Computed values

formula	space group	system	functional	calculated smallest valence-to-conduction band gap at the same k-point [eV]
Sr2TiPtO6	I4/m, #87	-	DFT (LDA)	0.992
CaHN	I4mm, #107	-	PBEsol+D3(BJ)	2.177
tellurium trioxide (TeO3)	R-3c, #167	-	DFT (LDA)	1.434
TaAsO5	-	(100) surface slab, about 10 Å thick (on the ordered crystal's own axes), with Se for the outermost O	sX-LDA	1.276